{"formula": "AgCO2F2", "sg": "No. 14", "case": "start: HSE06", "xc": "G₀W₀@HSE06", "HSE06+G0W0 band gap [eV]": 4.13, "minimum spin-conserving direct band gap (HSE06+G0W0) [eV]": 4.22, "spin splitting of the conduction band edge (HSE06+G0W0) [eV]": 0.00, "exchange splitting of the valence band maximum from G0W0 on top of HSE06 [eV]": 0.00}